Calculated properties

1. ZnSbF7 (#74): r²SCAN E_hull 3 meV/atom, E_coh 3.64 eV per atom, calculated density 3.74 g cm⁻³, SOC-corrected formation energy -2.504 eV per atom
2. AgBi2VO6 (#146): r²SCAN E_hull 89 meV/atom, E_coh 4.45 eV per atom, calculated density 8.00 g cm⁻³, SOC-corrected formation energy -1.438 eV per atom
3. ErICl2 (#12): r²SCAN+rVV10 (remark: 4f levels left out) E_hull 11 meV/atom, calculated density 4.55 g cm⁻³, SOC-corrected formation energy -2.310 eV per atom
4. BaHf(PO4)2 (#147): r²SCAN E_hull 0.0 meV/atom, E_coh 6.26 eV per atom, calculated density 4.83 g cm⁻³, SOC-corrected formation energy -3.099 eV per atom